Simulation summary

crystal; symmetry; system; theory; remark; result
Ta2Nb5; C2/m, No. 12; neutral Nb antisite on the Ta site, 28-site supercell; r2SCAN; doubtful: the result may have an error that comes from the set-up or the analysis; mean outward NN displacement Δr around the defect 0.004 angstrom
TaNbMoRh; F-43m; neutral Mo-on-Ta antisite, 32-atom cell; r2SCAN; -; "mean outward NN displacement Δr around the defect 0.048 angstrom; displacement d_max of the most displaced host atom 0.101 angstrom"
KTaO3; C2/c, No. 15; neutral Ta-site vacancy (6-fold site), 40-site supercell; r2SCAN; -; "mean outward NN displacement Δr around the defect 0.372 angstrom; displacement d_max of the most displaced host atom 0.783 angstrom"
ordered PbS0.5Se0.25Te0.25; R-3m, No. 166; neutral Pb antisite on the Te site, 32-site supercell; r2SCAN; -; "mean outward NN displacement Δr around the defect 0.025 angstrom; displacement d_max of the most displaced host atom 0.088 angstrom"
V3Rh5; Amm2, No. 38; neutral vanadium antisite on the Rh site (site 3 of 3), 32-site supercell; r2SCAN; -; "mean outward NN displacement Δr around the defect 0.005 angstrom; displacement d_max of the most displaced host atom 0.110 angstrom"
GeSi8C3; Pmm2, No. 25; neutral Ge antisite on the C site (next to 1 C), 24-site supercell; r2SCAN; doubtful: the result may have an error that comes from the set-up or the analysis; mean outward NN displacement Δr around the defect 0.302 angstrom
TiCu7Al5; C2; neutral Cu vacancy (site 3 of 3), 26-atom cell; r2SCAN; -; "mean outward NN displacement Δr around the defect -0.053 angstrom; displacement d_max of the most displaced host atom 0.095 angstrom"
MgCd2Zn3Te6; Cm, No. 8; neutral Cd-site vacancy (site 1 of 2), 36-site supercell; r2SCAN; -; "mean outward NN displacement Δr around the defect -0.258 angstrom; displacement d_max of the most displaced host atom 0.307 angstrom"